Calculated properties

According to r2SCAN+U, Ta2CrO5N (space group No. 8) has a Cr spin moment magnitude (with SOC) of 2.44 Bohr magnetons.